DFT results

formula & space group & case & functional & remark & result \\
\hline
V-Cr compound V4Cr & R-3m & - & hybrid DFT (HSE06) & - & near-Fermi-level density of states (DOS, window half-width ≈ 0.2 eV) 0.915 states/eV per atom; elastic stiffness coefficient c11 149.3 GPa; elastic stiffness coefficient c12 294.1 GPa; elastic stiffness coefficient c13 204.3 GPa; elastic stiffness coefficient c33 284.3 GPa; elastic stiffness coefficient c44 69.04 GPa \\
Y-Sc-Au-Cd compound YScAu2Cd2 & P4/mmm & -3% biaxial strain in the (110) plane & SCAN & - & near-Fermi-level density of states (DOS, window half-width ≈ 0.2 eV) 0.425 states/eV per atom \\
W-Mo-Ru-Ag compound WMoRu5Ag & Amm2 & +2.4% biaxial strain in the (001) plane & DFT-PBEsol & doubtful: the average over energy may be far from the value at the Fermi level itself, and can even change the other way & near-Fermi-level density of states (DOS, window half-width ≈ 0.2 eV) 0.816 states/eV per atom \\
Ni3Si & Pm-3m & - & optB86b-vdW & - & near-Fermi-level density of states (DOS, window half-width ≈ 0.2 eV) 0.567 states/eV per atom; mean magnitude of the group velocity on the Fermi surface 1.477 10⁵ m/s \\
Hf-Zr-Co compound HfZrCo4 & F-43m & - & HSE12s+SOC & - & near-Fermi-level density of states (DOS, window half-width ≈ 0.2 eV) 0.659 states/eV per atom \\
Ta-Co compound Ta3Co & P4/mmm & - & DFT-PBEsol & - & near-Fermi-level density of states (DOS, window half-width ≈ 0.2 eV) 0.900 states/eV per atom; mean magnitude of the group velocity on the Fermi surface 3.901 10⁵ m/s; isotropic shear modulus μ (Hill approximation) 59.41 GPa; Young's modulus E in the Hill approximation 163.7 GPa; elastic stiffness coefficient c11 293.5 GPa; elastic stiffness coefficient c12 218.7 GPa \\
Ta-Ir-Al compound TaIr4Al5 & P4/mmm & - & OFR2 & - & near-Fermi-level density of states (DOS, window half-width ≈ 0.2 eV) 0.237 states/eV per atom \\
TaNbSe & P4mm & on the lattice of TaNbS & N12-SX & - & near-Fermi-level density of states (DOS, window half-width ≈ 0.2 eV) 0.351 states/eV per atom \\
Cs2TcF6 & P-3m1 & +1.5% shear strain between [1-100] and [0001] & DFT-PBEsol & doubtful: the average over energy may be far from the value at the Fermi level itself, and can even change the other way & near-Fermi-level density of states (DOS, window half-width ≈ 0.2 eV) 1.816 states/eV per atom \\
Hf-Ti compound HfTi2 & P-6m2 & - & AM05 & - & near-Fermi-level density of states (DOS, window half-width ≈ 0.2 eV) 1.105 states/eV per atom; mean magnitude of the group velocity on the Fermi surface 2.450 10⁵ m/s; unscreened plasma energy averaged over polarisation directions 3.659 eV; unscreened plasma energy in the basal plane 3.663 eV; bare c-axis plasma frequency ωp,c 3.650 eV; direction-averaged ρλ 11.52 10⁻¹⁶ Ω m² \\
La4PAsSb2 & P2/m & +1% uniaxial strain along [001] & DFT-PBEsol & - & near-Fermi-level density of states (DOS, window half-width ≈ 0.2 eV) 0.154 states/eV per atom; elastic strain energy 0.740 meV atom⁻¹; uniaxial normal stress (compression negative) 0.741 GPa \\
Ba3Ge4 & Immm & (100) surface, 10.6 Å film & DFT-PBEsol & - & near-Fermi-level density of states (DOS, window half-width ≈ 0.2 eV) 0.402 states/eV per atom \\
Zr3SSe2Te3 & P3m1 & - & SCAN & - & near-Fermi-level density of states (DOS, window half-width ≈ 0.2 eV) 0.134 states/eV per atom \\
CuIn3Sb2S2 & P-4m2 & - & r²SCAN+SOC & - & near-Fermi-level density of states (DOS, window half-width ≈ 0.2 eV) 0.142 states/eV per atom \\
SnSeTe & C2/m & +1% biaxial strain in the (100) plane & DFT (r2SCAN) & doubtful: the average over energy may be far from the value at the Fermi level itself, and can even change the other way & near-Fermi-level density of states (DOS, window half-width ≈ 0.2 eV) 0.383 states/eV per atom \\
hafnium lead oxide (Hf3PbO) & Cmcm & -1% biaxial strain in the (010) plane & DFT (r2SCAN) & - & near-Fermi-level density of states (DOS, window half-width ≈ 0.2 eV) 0.500 states/eV per atom; mean biaxial stress (tension positive) -1.974 GPa \\
Hg-Mn-Pd compound HgMnPd & P4/nmm & - & rMS-RPBEl & not the ground state & near-Fermi-level density of states (DOS, window half-width ≈ 0.2 eV) 0.817 states/eV per atom; spin polarization near the Fermi level 6.21 %; maximum site-projected spin moment 3.214 μB \\
barium yttrium zinc germanide (BaYZn2Ge2) & P-3m1 & (11-20) face, 4.2 Å film & rev-vdW-DF2 & - & near-Fermi-level density of states (DOS, window half-width ≈ 0.2 eV) 0.970 states/eV per atom \\
yttrium hafnium nitride (YHf2N3) & P-3m1 & (11-20) face, 8.1 Å film & DFT (r2SCAN) & - & near-Fermi-level density of states (DOS, window half-width ≈ 0.2 eV) 0.299 states/eV per atom \\
rock-salt cadmium selenide & - & +1% biaxial strain in the (001) plane & r²SCAN+D3(BJ) & - & near-Fermi-level density of states (DOS, window half-width ≈ 0.2 eV) 0.168 states/eV per atom; mean magnitude of the group velocity on the Fermi surface 3.127 10⁵ m/s; elastic strain energy 1.595 meV atom⁻¹; mean biaxial stress (tension positive) 1.331 GPa \\
Ti3PtN & Pmmm & - & DFT (r2SCAN) & - & near-Fermi-level density of states (DOS, window half-width ≈ 0.2 eV) 0.771 states/eV per atom \\
sodium actinium iron selenide (NaAc2FeSe6) & Fm-3m & - & DFT (r2SCAN) & - & near-Fermi-level density of states (DOS, window half-width ≈ 0.2 eV) 0.409 states/eV per atom; maximum site-projected spin moment 2.963 μB \\
Heusler HfRu2Sn & Fm-3m & - & DFT (r2SCAN) & - & near-Fermi-level density of states (DOS, window half-width ≈ 0.2 eV) 0.098 states/eV per atom; isotropic shear modulus μ (Hill approximation) 122.8 GPa; Young's modulus E in the Hill approximation 310.5 GPa; elastic stiffness coefficient c11 385.2 GPa; elastic stiffness coefficient c12 137.1 GPa; elastic stiffness coefficient c44 121.9 GPa \\
AuPbAs & P3m1 & - & LDA+SOC & - & near-Fermi-level density of states (DOS, window half-width ≈ 0.2 eV) 0.208 states/eV per atom \\